We ran r2SCAN+rVV10 on tetragonal Y3LiTe4 in No. 139 and found that its magnetic moment is 0.0 μ_B/atom.

We ran r2SCAN+rVV10 on K3Ba2US6 in C2/m (at 600 K) and found that its cubic anharmonic force as a percentage of the harmonic force at classical thermal displacements is 29, its percentage of the inverse lifetime of heat-carrying phonons due to four-phonon collisions is 26 and its percentage contribution of tunneling to thermal conductivity is 20.

When monoclinic C10H8Br2N2Pb in No. 15 is calculated with r2SCAN+rVV10, the Br-site V_zz is -9.21 ×10²¹ V/m², the asymmetry parameter of the electric field gradient at Br is 0.82, the magnitude of the Br quadrupole coupling constant is 68.7 MHz and the Br NQR frequency ν_NQR (highest line) is 38.0 MHz.

We ran r²SCAN on CuTaTe2 in P21/m and found that its interband contribution to ε_2 at 0.5 eV is 16, its interband contribution to ε_2 at 0.75 eV is 9.9, its interband contribution to ε_2 at 1 eV is 6.1, its interband contribution to ε_2 at 1.25 eV is 7.5, its interband contribution to ε_2 at 1.5 eV is 7.9 and its interband contribution to ε_2 at 2 eV is 8.4.

When orthorhombic PbGe5 in No. 44 is calculated with DFT-LDA (remark: without LO-TO splitting), the highest Γ-point phonon frequency is 280 cm⁻¹.

When O vacancy in Bi14Mo5O36 in C2 (site 4c at 0.12 0.78 0.02) is calculated with HSE (remark: further charges may be stable), the double donor level (+2/+1) above E_v is 2.71 eV, the double donor level (+2/+1) below E_c is 0.92 eV and the donor level (+1/0) above E_v is 3.34 eV.

We ran r2SCAN+rVV10 on Y2S in P-3m1 and found that its orbital-resolved DOS at E_F for Y 4d (eV⁻¹ per Y atom) is 0.65 and its orbital-resolved DOS at E_F for S 3p (eV⁻¹ per S atom) is 0.057.

When Zn on Li's site in Li3BO3 in P21/c (site 4e at 0.22 0.02 0.89) is calculated with r2SCAN with HSE06 band edges, the ZPL (h⁺ capture at q = -1) is 4.99 eV, the relaxation energy for hole capture in charge state -1 is 1.57 eV, the mean energy of the phonons coupled to hole capture by a centre of charge -1 is 78 meV, the lower bound on the Huang–Rhys factor S for hole capture in charge state -1 is 20.2, the classical barrier height E_b for nonradiative h⁺ capture at q = -1 is 1.85 eV and the free-to-bound emission peak (radiative hole capture, initial q = -1) is 3.42 eV.

We ran r²SCAN on Pu2SOF2 in I222 and found that its average volume per atom is 18 Å³/atom.

We ran r2SCAN+rVV10 on P63/mmc NbSe2(0001) on P-3m1 CaMg2As2(0001) (remark: this method failed a lab check: work of separation) and found that its W_sep is 0.759 J/m^2.

When V 2p core-level photoemission in alpha-V2O5 in No. 59 (reference: vanadium, in space group 229) is calculated with r²SCAN, the E_B referred to the valence-band maximum (VBM) is 514.54 eV, the binding energy shift ΔE_B is 2.44 eV, the initial-state contribution to the core-level shift is 0.74 eV and the final-state contribution to the core-level shift is 1.70 eV.

We ran r²SCAN on rhombohedral CuLa2LiO6 in No. 148 and found that its E_f is -2.3 eV per atom.

When Sc2Pt3Zn2 in C2/m is calculated with r²SCAN, the magnitude of the Zn quadrupole coupling constant is 19.7 MHz and the Zn NQR frequency ν_NQR (highest line) is 5.74 MHz.

When RbAsS2 in Cc (+2% biaxial strain in the (010) plane, other dimensions held) is calculated with HSE06+BSE, the electron–hole binding energy of the lowest direct excitonic state is 1.039 eV and the E_opt (first bright exciton) is 1.830 eV.

We ran r2SCAN with spin–orbit coupling on electrons in NbS3-I in P-1 (remark: The undoped crystal's own electrons and holes change the coefficient by 10 μV/K or more up to 10¹⁹ per cm³ at 600 K and up to 10²⁰ at 900 K, and the second set's often at heavier doping and lower temperature too. Those values hang on the gap, and on giving electrons and holes the same relaxation time. r2SCAN usually makes a gap too narrow. HSE06 gives these bands a gap of 1.09 eV) and found that its S at carrier concentration 1e+18 cm⁻³ and T = 300 K is -508 μV/K, its S at carrier concentration 1e+19 cm⁻³ and T = 300 K is -312 μV/K, its S at carrier concentration 1e+20 cm⁻³ and T = 300 K is -138 μV/K and its S at carrier concentration 1e+21 cm⁻³ and T = 300 K is -42 μV/K.

When Zn2GaTaN4 in Pmn21 is calculated with r²SCAN, the hydrostatic pressure coefficient of the energy gap is 28.6 meV/GPa, the calculated volume deformation potential of the band gap a_V is -4.93 eV, the calculated direct-gap volume deformation potential a_V is -5.70 eV and the inverse volume compressibility is 172 GPa.

When orthorhombic SnAlAgSc in No. 47 is calculated with PET-OMat-S (machine-learned potential) (remark: without LO-TO splitting), the highest Γ-point phonon frequency is 255 cm⁻¹.

We ran r²SCAN on cubic InCuCoTi in No. 216 and found that its reflectance dip wavelength is 470 nm and its dip reflectance is 41 %.

We ran HSE on cubic RuLuRa2O6 in No. 225 and found that its calculated band gap E_g is 2.2 eV.

We ran r²SCAN on cubic InZnSc2 in No. 225 and found that its number of electrons in occupied 5p states per In atom is 3.0 and its band center ε_5p − E_F of occupied In states is -2.36 eV.

When trigonal PdNa2C2 in No. 164 (at 300 K) is calculated with r²SCAN, the κ-weighted median phonon speed is 4.7 km s⁻¹.

We ran r²SCAN on Zr3Tc2Au in P4/mmm and found that its E_f is -0.5 eV per atom.

When Rb2PtI4Cl2 in C2/m is calculated with r2SCAN+rVV10, the average Bader volume of Rb is 28.4 Å^3, the average Bader volume of Pt is 17.1 Å^3, the average Bader volume of I is 44.4 Å^3 and the average Bader volume of Cl is 30.9 Å^3.

We ran r²SCAN on tetragonal Ag3Y in No. 139 and found that its volume-normalized absorption cross section of a small nanosphere in water (400–700 nm) is 32 μm²/μm³ and its volume-normalized absorption cross section of a small nanosphere in water (700–1350 nm) is 6.0 μm²/μm³.